Sr2GaTaO6 [I4/m] | r2SCAN | frequency of the highest polar LO mode 754 cm⁻¹
ordered Mg0.5Zn1.5Pt [P6/mmm] | r2SCAN | ħω_p (intraband, unscreened) 5.33 eV | lowest unscreened intraband plasma energy over electric-field directions 4.10 eV | lowest plasmon frequency 13.71 eV | −Re(ε)/Im(ε) at a wavelength of 633 nm 0.69 | total solar absorptance of an opaque surface 32 % | VLT (10 nm film) 33 %
Sr2ScPd4Ge3 [P-4m2] | r2SCAN | elastic constant C11 134 GPa | elastic constant C12 51.0 GPa | elastic constant C13 80.0 GPa | elastic constant C33 128 GPa | elastic constant C44 36.2 GPa | elastic constant C66 32.1 GPa
Ti5Ir [Cmmm], (041) facet | r2SCAN | surface energy 2.14 J m-2